At the r²SCAN+U level, Mo8O21 (space group C2) shows a net moment of 0.00 μB/formula unit.
At the DFT (r2SCAN) level, IrMnB (space group Pnma) shows a net magnetic moment per formula unit of 0.00 μB.
At the r²SCAN+U+rVV10 level, V3BiO6 (space group P21/c) shows a net moment of 0.00 μB/formula unit.
At the DFT (r2SCAN) level, Co2SbTe3 (space group Pm) shows a total magnetic moment per formula unit of 1.01 μB.